At the DFT-r2SCAN level, triclinic LaAgW₂O₈ (space group #2) shows an average net Bader charge per Ag atom of 0.75 e, an average net Bader charge per La atom of 2.30 e, an average net Bader charge per W atom of 3.06 e and an average net Bader charge per O atom of -1.15 e.

According to r²SCAN+rVV10, orthorhombic BaIn₂ThBr₈ (space group #47) has an average net Bader charge per Ba atom of 1.58 e, an average net Bader charge per In atom of 0.77 e, an average net Bader charge per Th atom of 2.47 e and an average net Bader charge per Br atom of -0.70 e.

According to r²SCAN+rVV10, cubic Cs₂NaYbI₆ (space group #225) has an average net Bader charge per Cs atom of 0.86 e, an average net Bader charge per Na atom of 0.86 e, an average net Bader charge per Yb atom of 1.78 e and an average net Bader charge per I atom of -0.73 e.

According to r²SCAN+rVV10, Na2Y2NpSe6 (space group C2/m) has an average net Bader charge per Na atom of 0.86 e, an average net Bader charge per Y atom of 1.96 e, an average net Bader charge per Np atom of 1.91 e and an average net Bader charge per Se atom of -1.26 e.

According to DFT-r2SCAN, triclinic La₃NiSiS₇ (space group #1) has an average net Bader charge per La atom of 1.93 e, an average net Bader charge per Ni atom of 0.44 e, an average net Bader charge per Si atom of 2.71 e and an average net Bader charge per S atom of -1.28 e.

According to r²SCAN+rVV10, monoclinic C₁₄H₁₈O₃ (space group #4) has an average net Bader charge per C atom of 0.21 e, an average net Bader charge per H atom of 0.04 e and an average net Bader charge per O atom of -1.18 e.

At the DFT-r2SCAN level, Ba2Si (space group Pnma) shows an average net Bader charge per Ba atom of 1.09 e and an average net Bader charge per Si atom of -2.18 e.

According to r²SCAN+rVV10, triclinic C₁₀H₆Cl₄GaNSe₂ (space group #2) has an average net Bader charge per N atom of -1.15 e, an average net Bader charge per H atom of 0.09 e, an average net Bader charge per Ga atom of 1.64 e, an average net Bader charge per C atom of 0.02 e, an average net Bader charge per Se atom of 0.61 e and an average net Bader charge per Cl atom of -0.62 e.

According to DFT-r2SCAN, hexagonal Rb₂Ni₃S₄ (space group #194) has an average net Bader charge per Rb atom of 0.82 e, an average net Bader charge per Ni atom of 0.48 e and an average net Bader charge per S atom of -0.77 e.

At the DFT-r2SCAN level, monoclinic Gd₅O₄(TeO₃)₂I₃ (space group #12) shows an average net Bader charge per Gd atom of 2.16 e, an average net Bader charge per Te atom of 2.28 e, an average net Bader charge per I atom of -0.67 e and an average net Bader charge per O atom of -1.34 e.

At the DFT-r2SCAN level, trigonal MgAg₃Zn₈ (space group #156) shows an average net Bader charge per Mg atom of 1.60 e, an average net Bader charge per Ag atom of -0.22 e and an average net Bader charge per Zn atom of -0.12 e.

According to DFT-r2SCAN, Ta2CrSi6 (space group C222) has an average net Bader charge per Ta atom of 0.90 e, an average net Bader charge per Cr atom of 0.61 e and an average net Bader charge per Si atom of -0.40 e.